DFT results

Formula & Symmetry & Method & Result \\
\hline
HfPt2Ag & I4/mmm, no. 139 & r²SCAN & free-carrier plasma energy without interband screening 4.92 eV; lowest principal unscreened plasma frequency 4.22 eV; lowest plasmon energy ħω_pl 13.26 eV; interband absorption onset energy 0.87 eV; solar-weighted absorptance of an optically thick sample 47 %; VLT (10 nm film) 20 % \\
MgNiPt2 & P4/mmm, no. 123 & r²SCAN & free-carrier plasma energy without interband screening 3.01 eV; lowest principal unscreened plasma frequency 2.57 eV; lowest plasmon energy ħω_pl 17.02 eV; −ε1/ε2 at 633 nm 0.54; solar-weighted absorptance of an optically thick sample 34 %; VLT (10 nm film) 25 % \\
CaIn6Bi & Cmmm, no. 65 & r²SCAN & free-carrier plasma energy without interband screening 6.02 eV; lowest principal unscreened plasma frequency 5.77 eV; lowest plasmon energy ħω_pl 11.30 eV; −ε1/ε2 at 633 nm 1.4; solar-weighted absorptance of an optically thick sample 18 %; VLT (10 nm film) 17 % \\
ZrMnPt6 & P4/mmm, no. 123 & r²SCAN & free-carrier plasma energy without interband screening 4.56 eV; lowest principal unscreened plasma frequency 4.00 eV; solar-weighted absorptance of an optically thick sample 41 %; VLT (10 nm film) 13 %; energy width ΔE of the hyperbolic window 0.00 eV; mean imaginary part of the interband dielectric function from 800 to 2500 nm 29 \\
ZrRh2Pd & P4/mmm, no. 123 & r²SCAN & free-carrier plasma energy without interband screening 5.42 eV; lowest principal unscreened plasma frequency 5.25 eV; lowest plasmon energy ħω_pl 9.72 eV; solar-weighted absorptance of an optically thick sample 41 %; VLT (10 nm film) 17 %; energy width ΔE of the hyperbolic window 0.00 eV \\
SrLa5N6 & C2/m, no. 12 & r²SCAN & free-carrier plasma energy without interband screening 2.27 eV; lowest principal unscreened plasma frequency 1.99 eV; lowest plasmon energy ħω_pl 1.02 eV; transparency window width above the plasmon energy 0.02 eV; solar-weighted absorptance of an optically thick sample 74 %; VLT (10 nm film) 67 % \\
SrAgGa & C2/m, no. 12 & r²SCAN & free-carrier plasma energy without interband screening 3.54 eV; lowest principal unscreened plasma frequency 2.49 eV; lowest plasmon energy ħω_pl 10.24 eV; −ε1/ε2 at 633 nm 0.19; solar-weighted absorptance of an optically thick sample 40 %; VLT (10 nm film) 29 % \\
Li5Pt2Si & P-4m2, no. 115 & r²SCAN & free-carrier plasma energy without interband screening 4.76 eV; lowest principal unscreened plasma frequency 3.67 eV; lowest plasmon energy ħω_pl 12.61 eV; −ε1/ε2 at 633 nm 1.1; solar-weighted absorptance of an optically thick sample 32 %; VLT (10 nm film) 40 % \\
VMo3Ga2C2 & P3m1 & r²SCAN & free-carrier plasma energy without interband screening 4.50 eV; lowest principal unscreened plasma frequency 2.17 eV; lowest plasmon energy ħω_pl 22.35 eV; solar-weighted absorptance of an optically thick sample 44 %; VLT (10 nm film) 27 %; energy width ΔE of the hyperbolic window 0.00 eV \\
La4IrPtAu2 & P2/m, no. 10 & r²SCAN & free-carrier plasma energy without interband screening 3.85 eV; lowest principal unscreened plasma frequency 3.62 eV; lowest plasmon energy ħω_pl 2.42 eV; transparency window width above the plasmon energy 0.00 eV; −ε1/ε2 at 633 nm 1.2; solar-weighted absorptance of an optically thick sample 41 % \\
CuHf4N3 & R-3m, no. 166 & r²SCAN & free-carrier plasma energy without interband screening 2.90 eV; lowest principal unscreened plasma frequency 2.70 eV; lowest plasmon energy ħω_pl 15.15 eV; −ε1/ε2 at 633 nm 0.54; solar-weighted absorptance of an optically thick sample 35 %; VLT (10 nm film) 29 % \\
Ir3Ga4 & R-3m, no. 166 & r²SCAN & free-carrier plasma energy without interband screening 5.33 eV; lowest principal unscreened plasma frequency 3.90 eV; lowest plasmon energy ħω_pl 20.43 eV; solar-weighted absorptance of an optically thick sample 42 %; VLT (10 nm film) 27 %; energy width ΔE of the hyperbolic window 0.00 eV \\